Simulation summary

r²SCAN predicts that BaMg2GaSi (space group I4mm) has a shear modulus of 38.4 GPa, a Young's modulus of 90.6 GPa, a Poisson ratio of 0.18, a density of 3.80 g/cm³, a hydrostatic bulk modulus of 47.3 GPa and a universal anisotropy index of 0.27.